Simulation summary

## Na8I3Br4 in C2/m, monoclinic
r2SCAN+rVV10 results
bandgap calculated with spin–orbit coupling (SOC): 0.00 eV

## NaLiS in P4/nmm
DFT-r2SCAN results
bulk modulus K: 38 GPa

## Be6Al6C3Se5S4 in P-4m2, tetragonal
DFT-r2SCAN results
Debye sound velocity: 4.91 km s⁻¹
max. P-wave velocity VP over all directions: 8.06 km s⁻¹
lowest elastic wave velocity along any direction: 3.58 km s⁻¹
polycrystalline specific acoustic impedance ρv_L: 25.4 MRayl
Cahill's glass limit of the phonon thermal conductivity at 300 K: 1.17 W m-1 K-1

## Ca5As2OS in Cmc21, orthorhombic
DFT-r2SCAN results
Pugh ratio (K/G): 1.52
longitudinal elastic wave velocity (vl): 5.04 km s⁻¹
transverse wave speed cT: 2.98 km s⁻¹
average sound velocity: 3.31 km s⁻¹
TD: 345 K
theoretical minimum κL: 0.75 W m-1 K-1

## Sr3B2N4 in Pm-3m, cubic
DFT-r2SCAN results
cell volume per atom: 16.5 A^3/atom

## Ba3Sn2O7 in I4/mmm, Ba on Sn's site
r2SCAN with HSE06 band edges results
remark: further charges may be stable
zero-phonon energy for electron capture at a centre of charge -1: 1.61 eV
reorganisation energy λ for electron capture by a centre of charge -1: 0.69 eV
mean energy of the phonons coupled to electron capture by a center of charge -1: 46 meV
lower bound to the Huang-Rhys S factor for electron capture at a centre in charge state -1: 15.0
classical barrier for nonradiative electron capture in the -1 charge state: 0.31 eV
Eem (radiative e⁻ capture, initial charge -1): 0.92 eV

## MgTi5Pt6 in Immm, orthorhombic
DFT-r2SCAN results
cell volume per atom: 15.4 A^3/atom

## BiSbTe3 in P2/m, self-trapped hole
r2SCAN+rVV10 results
remark: no self-trapped carrier was found
trapping energy E_trap: 0.00 eV

## CaLa2HfP4 in P2/m, monoclinic
DFT-r2SCAN results
density of states at the Fermi level with spin-orbit coupling: 0.11 per eV per atom
SOC-corrected cohesive energy: 5.22 eV atom⁻¹

## WMoTeSeS2 in P3m1
r2SCAN+rVV10 results
modulus of elasticity in shear: 36.5 GPa
tensile modulus: 89.2 GPa
lateral contraction ratio ν: 0.22
density: 7.46 g/cm3
bulk modulus of elasticity: 40.4 GPa
A^U: 4.2

## Al2Te2S3 in C2/m, monoclinic
MACE-MPA-0+D3(BJ) (machine-learned potential) results
cell volume per atom: 27.4 A^3/atom

## (010) MgHg2Te3 surface in Cc, monoclinic, outermost layer MgHgTe2, subsurface MgHgTe2, from the bulk band edges
r2SCAN+rVV10 results
surface electron affinity (EA): 4.75 eV

## Ge3AsP2 in C2/m, monoclinic
r2SCAN+rVV10 results
avg. Bader vol. (Ge): 18.2 Å^3
avg. Bader vol. (As): 26.8 Å^3
avg. Bader vol. (P): 26.0 Å^3

## Cu3V0.5As1.5O8 in P-1, triclinic, random alloy
DFT-r2SCAN results
mixing energy: 0.7 meV atom⁻¹
regular-solution interaction parameter: 0.025 eV per shared site
net spin moment ms: 0.00 Bohr magnetons per atom
density: 4.91 g/cm3
relative excess volume V^E/V_Vegard: -0.1 %

## CdInSbTe in I212121
r2SCAN+rVV10 results
total magnetic moment per atom: 0.00 Bohr magnetons per atom

## Cu2MgGeTe4 in I-42m
DFT-r2SCAN results
cell volume per atom: 28.4 A^3/atom